DFT results

| formula | space group | case | functional | result |
|---|---|---|---|---|
| ZrIrPt | #62 | O_i center | r²SCAN | interstitial oxygen binding energy 1.99 eV; effective volume of one added oxygen atom 8.9 Å³; change in total magnetic moment of the cell on adding one O atom 0.00 μ_B |
| CsCoS2 | Immm | - | r²SCAN | average volume per atom 28.8 A^3/atom |